Computed values

r²SCAN run on CeCoSb2 in P4/nmm, antimony-121 Mössbauer spectra finished: mean isomer shift against InSb = 0.25 mm/s